Simulation summary

| crystal | space group | method | result |
|---|---|---|---|
| Li3VO4 | I-42m | r²SCAN+U | unit cell volume (Z = 2) 167.8 Å³; volume per atom 10.49 Å³ |
| Ba2ZnSe3 | Pnma | r²SCAN+rVV10 | volume of the conventional unit cell 709.2 Å³; number of formula units Z 4 |
| Na3LiFe4O8 | P1 | PBE | unit-cell volume 210.8 Å³; number of atoms in the cell 16 |
| CaMg7 | P-6m2 | MEAM (force field) | cell volume V 199.1 Å³; number of atoms in the cell 8 |
| Pb6S5Se | P-3m1 | MACE-MPA-0 (machine-learned potential) | volume of the conventional unit cell (Z = 1) 332.9 Å³ |
| BeTe | F-43m | PBEsol | unit cell volume 176.3 Å³; number of atoms in the cell 8; volume per atom 22.04 Å³ |
| Ti6Sc2O | P-3m1 | HSE06 | cell volume V (9 atoms) 152.0 Å³ |
| Fe3IrSi4 | R3 | r2SCAN | cell volume (hexagonal axes, 24 atoms) 280.6 Å³ |
| chalcopyrite AgGaSe2 | I-42d | revPBE+D3(BJ) | unit cell volume (16 atoms) 403.6 Å³ |
| Hf3ZrNi7Ge6 | R-3m | PBE | unit cell volume (hexagonal axes, Z = 3) 746.2 Å³ |
| ordered Ga0.75Al0.25As | Pc | PET-OMat-S+D3(BJ) (machine-learned potential) | unit cell volume 366.5 Å³; number of atoms in the cell 16; volume per atom 22.91 Å³ |
| Lu2MgSe4 | C2/m | r²SCAN+rVV10 | cell volume (Z = 6) 1042 Å³ |